- monoclinic Ni₂AgAu (P2/m): DFT (LDA) density of states within about 0.2 eV of the Fermi energy 1.174 states/eV per atom, average v_F 2.522 10⁵ m/s, spin polarization near E_F -48.52 %, max. atomic spin moment m_s 0.306 μB
- tetragonal Sr₂Pd₃AgSb₄ (P4̄m2): DFT-r2SCAN ħω_p (intraband, unscreened) 4.12 eV, lowest principal unscreened plasma frequency 3.46 eV, lowest-energy plasmon 12.69 eV, Q_LSP (−ε′/ε″) at 633 nm 0.81, solar absorptance at zero transmittance 42 %, T_vis of a 10 nm film 60 %
- monoclinic AuGa₅ (C2/m): DFT-r2SCAN spectral width of the hyperbolic regime 0.00 eV, average imaginary part of the interband relative permittivity (800–2500 nm) 89
- trigonal InAl₅As₃P₃ (P3m1), under biaxial strain of -3% in the (0001) plane, other dimensions fixed: DFT-PBEsol lowest Γ-point phonon frequency excluding acoustic modes (imaginary reported as negative) 32.25 cm^-1
- zinc-blende SiGe (F-43m), B on Ge's site next to C on Si's site, an ordered alloy: DFT-HSE06 (remark: B_Ge–C_Si(-1) can rearrange into a lower defect; C_Si(0) can rearrange into a lower defect) association energy ((B_Ge-C_Si)′ formed from B_Ge′ + C_Si×, > 0 is attractive) -0.62 eV
- trigonal ordered Mg₀.₂Zn₀.₈S (P3m1), at a temperature of 600 K: DFT-r2SCAN median heat-carrier MFP 110 nm, v_median of heat-carrying phonons 2.6 km s⁻¹, thermal-conductivity-weighted median phonon lifetime 35 ps
- monoclinic Co₄Al₅Si (C2/m): DFT-r2SCAN density 5.11 g/cm³, E_compound − E_competing phases 99 meV per atom, cohesive energy 4.53 eV atom⁻¹, density of states at the Fermi energy 0.54 per eV per atom
- orthorhombic RbNaTiGeO₅ (Cmme): DFT-r2SCAN average volume per atom 14.6 Å^3/atom
- monoclinic CsAuSe₃ (C2/c): r2SCAN+rVV10 square root of the per-axis mean-square displacement (MSD) of Cs at 0 K 0.055 Å, square root of the per-axis mean-square displacement (MSD) of Au at 0 K 0.042 Å, square root of the per-axis mean-square displacement (MSD) of Se at 0 K 0.051 Å
- rhombohedral Rb₂KAl₃F₁₂ (R3̄m): DFT-r2SCAN average volume per atom 14.3 Å^3/atom
- boron nitride, Ag diffusing interstitially, hexagonal, q=+1: RPA+ on r2SCAN's orbitals (remark: In this method r2SCAN's two structures are level within 0.03 eV, so they probably aren't its own minimum and saddle, and its own barrier may be higher; this method missed its lab check) activation energy for migration in the (0 0 1) plane 0.02 eV
- trigonal AlCrAsO₆ (P3̄1c): r2SCAN+U site-resolved magnetic moment (Cr) 2.16 μB, site-resolved magnetic moment (O) -0.10 μB
- Ni5Pd6Cu (Immm): r2SCAN with spin–orbit coupling total spin magnetisation (μ₀M_spin) 0.47 T
- tetragonal NaLiNiH₄ (I4mm): DFT-r2SCAN ΔH_f -0.29 eV atom⁻¹
- SrMg2Zn2In2 (R-3m): DFT-r2SCAN modulus of rigidity (G) 33.1 GPa, modulus of elasticity 79.5 GPa, Poisson ratio (ν) 0.20, density 4.87 g/cm³, modulus of hydrostatic compression 43.1 GPa, A_U 0.29
- tetragonal Mg₈In₁₁Sn₈As₂₇ (I4̄m2): r2SCAN+rVV10 calculated band-gap energy 0.08 eV
- monolayer MoSe2 on VTe2: r2SCAN+rVV10 with HSE06 band edges (remark: this method failed a lab check: a barrier's change between two contacts, against spectra) electron injection barrier 1.04 eV, hole injection barrier 0.768 eV
- monoclinic Ag₂ZnSnSTe₃ (Cm): N12-SX calculated band-gap energy 0.41 eV
- cubic Li₃NbS₄ (I4̄3m): DFT-HSE06 calculated band-gap energy 2.27 eV
- fluoborite (Mg₃(BO₃)F₃), at a temperature of 600 K: DFT-r2SCAN phonon thermal conductivity 6.3 W m⁻¹ K⁻¹, lattice thermal conductivity κ_l in the absence of isotopic disorder 6.4 W m⁻¹ K⁻¹, κ_L at 100 nm grain size 5.4 W m⁻¹ K⁻¹, phonon thermal diffusivity 1.8 mm²/s, ρc_v 3.56 MJ/(m³ K), heat-capacity-weighted anharmonic phonon linewidth as a percentage of frequency 2.4
- orthorhombic NiPdO₂ (Pmmm), temperature: 300, mass of: O, mass: 32.0: Boltzmann equation in PET-MAD, on a structure that the potential relaxed and DFT didn't, with O's mass set to 32 orientationally averaged κ_ph at T = 300 K from the BTE with a machine-learned force field and an artificial mass for one element 75.03 W m⁻¹ K⁻¹, phonon thermal conductivity κ_ph in the best heat-conducting direction at 300 K with the mass of one atomic species altered (Boltzmann transport, machine learning interatomic potential) 90.52 W m⁻¹ K⁻¹, lattice thermal conductivity along the least conductive direction at 300 K (BTE, machine-learned potential, atomic mass of one element changed) 66.62 W m⁻¹ K⁻¹, lattice thermal conductivity anisotropy ratio κ_max/κ_min at 300 K (BTE, machine-learned potential, one element's mass changed) 1.36, MLIP-BTE mean phonon thermal conductivity κ_ph at 300 K with no isotopic disorder and the atomic mass of one element replaced 80.65 W m⁻¹ K⁻¹, MLIP-BTE average phonon linewidth normalized by frequency at 300 K with mass substitution on one element 0.37 %
- rhombohedral Fr₄HgP₂ (R3̄m): DFT-HSE06 calculated minimum direct energy gap 1.33 eV, calculated E_g (with SOC) 0.96 eV, calculated direct band gap with SOC 1.24 eV
- monoclinic Ti₆NiPt₅ (C2/m): DFT-r2SCAN Ti 3d orbital occupancy per atom 2.9, centroid of the occupied Ti 3d PDOS (E_F = 0) -2.11 eV, Ni 3d orbital occupancy per atom 8.8, centroid of the occupied Ni 3d PDOS (E_F = 0) -2.06 eV, Pt 5d orbital occupancy per atom 8.9, centroid of the occupied Pt 5d PDOS (E_F = 0) -4.25 eV
- Cu3(PO4)2 (P21/c): r2SCAN+U ΔE_hull 6 meV per atom, density 4.62 g/cm³